First-principles data

Compound, Space group, Method, Result
SrMg4AgIn2, "R-3m, #166", r2SCAN meta-GGA, orbital-resolved DOS at EF for Sr 4d (eV⁻¹ per Sr atom) 0.55; orbital-resolved DOS at EF for Ag 4d (eV⁻¹ per Ag atom) 0.018; orbital-resolved DOS at EF for In 5s (eV⁻¹ per In atom) 0.029; orbital-resolved DOS at EF for In 5p (eV⁻¹ per In atom) 0.38
Zr3Ti3GeSi2, P-62m, r2SCAN meta-GGA, orbital-resolved DOS at EF for Zr 4d (eV⁻¹ per Zr atom) 0.64; orbital-resolved DOS at EF for Ti 3d (eV⁻¹ per Ti atom) 0.88; orbital-resolved DOS at EF for Ge 4s (eV⁻¹ per Ge atom) 0.013; orbital-resolved DOS at EF for Ge 4p (eV⁻¹ per Ge atom) 0.031; orbital-resolved DOS at EF for Si 3p (eV⁻¹ per Si atom) 0.11
Ni3Ge2, "Cmcm, #63", r2SCAN meta-GGA, orbital-resolved DOS at EF for Ni 3d (eV⁻¹ per Ni atom) 0.40; orbital-resolved DOS at EF for Ge 4s (eV⁻¹ per Ge atom) 0.060; orbital-resolved DOS at EF for Ge 4p (eV⁻¹ per Ge atom) 0.25
Mg6IrAg2, P-3m1, r2SCAN meta-GGA, orbital-resolved DOS at EF for Ir 5d (eV⁻¹ per Ir atom) 0.61; orbital-resolved DOS at EF for Ag 4d (eV⁻¹ per Ag atom) 0.042
Zr3Rh4, "R-3, #148", r2SCAN meta-GGA, orbital-resolved DOS at EF for Zr 4d (eV⁻¹ per Zr atom) 0.66; orbital-resolved DOS at EF for Rh 4d (eV⁻¹ per Rh atom) 0.35
Y3CBiN, "P-3m1, #164", r2SCAN meta-GGA, orbital-resolved DOS at EF for Y 4d (eV⁻¹ per Y atom) 0.28; orbital-resolved DOS at EF for C 2p (eV⁻¹ per C atom) 0.46; orbital-resolved DOS at EF for Bi 6s (eV⁻¹ per Bi atom) 0.017; orbital-resolved DOS at EF for Bi 6p (eV⁻¹ per Bi atom) 0.43; orbital-resolved DOS at EF for N 2p (eV⁻¹ per N atom) 0.039
YPd2Al2, P4/nmm, r2SCAN meta-GGA, orbital-resolved DOS at EF for Y 4d (eV⁻¹ per Y atom) 1.08; orbital-resolved DOS at EF for Pd 4d (eV⁻¹ per Pd atom) 0.28; orbital-resolved DOS at EF for Al 3p (eV⁻¹ per Al atom) 0.63
Sc5In2Ga2, "Cmce, #64", r2SCAN meta-GGA, orbital-resolved DOS at EF for Sc 3d (eV⁻¹ per Sc atom) 1.05; orbital-resolved DOS at EF for In 5s (eV⁻¹ per In atom) 0.034; orbital-resolved DOS at EF for In 5p (eV⁻¹ per In atom) 0.53; orbital-resolved DOS at EF for Ga 4s (eV⁻¹ per Ga atom) 0.011; orbital-resolved DOS at EF for Ga 4p (eV⁻¹ per Ga atom) 0.18
CePd2Zn3, "P6/mmm, #191", r2SCAN meta-GGA, orbital-resolved DOS at EF for Ce 5d (eV⁻¹ per Ce atom) 1.37; orbital-resolved DOS at EF for Ce 4f (eV⁻¹ per Ce atom) 0.82; orbital-resolved DOS at EF for Pd 4d (eV⁻¹ per Pd atom) 0.22; orbital-resolved DOS at EF for Zn 3d (eV⁻¹ per Zn atom) 0.013
TaRh4Zn3, "P4/mmm, #123", r2SCAN meta-GGA, orbital-resolved DOS at EF for Ta 5d (eV⁻¹ per Ta atom) 0.23; orbital-resolved DOS at EF for Rh 4d (eV⁻¹ per Rh atom) 0.24; orbital-resolved DOS at EF for Zn 3d (eV⁻¹ per Zn atom) 0.008
Ti4WCo3, "P4/mmm, #123", r2SCAN meta-GGA, orbital-resolved DOS at EF for Ti 3d (eV⁻¹ per Ti atom) 0.63; orbital-resolved DOS at EF for W 5d (eV⁻¹ per W atom) 0.85; orbital-resolved DOS at EF for Co 3d (eV⁻¹ per Co atom) 0.21
In5I5Br, C2/m, r2SCAN+rVV10, orbital-resolved DOS at EF for In 5s (eV⁻¹ per In atom) 0.26; orbital-resolved DOS at EF for In 5p (eV⁻¹ per In atom) 0.050; orbital-resolved DOS at EF for I 5p (eV⁻¹ per I atom) 0.23; orbital-resolved DOS at EF for Br 4p (eV⁻¹ per Br atom) 0.11
BaPt2Ge2, "C2/c, #15", r2SCAN meta-GGA, orbital-resolved DOS at EF for Ba 5d (eV⁻¹ per Ba atom) 0.37; orbital-resolved DOS at EF for Pt 5d (eV⁻¹ per Pt atom) 0.20; orbital-resolved DOS at EF for Ge 4s (eV⁻¹ per Ge atom) 0.037; orbital-resolved DOS at EF for Ge 4p (eV⁻¹ per Ge atom) 0.32
CaIr2Sb2, "P4/nmm, #129", r2SCAN meta-GGA, orbital-resolved DOS at EF for Ca 3d (eV⁻¹ per Ca atom) 0.27; orbital-resolved DOS at EF for Ir 5d (eV⁻¹ per Ir atom) 0.46; orbital-resolved DOS at EF for Sb 5s (eV⁻¹ per Sb atom) 0.030; orbital-resolved DOS at EF for Sb 5p (eV⁻¹ per Sb atom) 0.29
TiNb2Rh3, Cmmm, r2SCAN meta-GGA, orbital-resolved DOS at EF for Ti 3d (eV⁻¹ per Ti atom) 1.32; orbital-resolved DOS at EF for Nb 4d (eV⁻¹ per Nb atom) 0.78; orbital-resolved DOS at EF for Rh 4d (eV⁻¹ per Rh atom) 0.39
ZrV2Ga4, I4/mmm, r2SCAN meta-GGA, orbital-resolved DOS at EF for Zr 4d (eV⁻¹ per Zr atom) 0.48; orbital-resolved DOS at EF for V 3d (eV⁻¹ per V atom) 0.24; orbital-resolved DOS at EF for Ga 4s (eV⁻¹ per Ga atom) 0.006; orbital-resolved DOS at EF for Ga 4p (eV⁻¹ per Ga atom) 0.048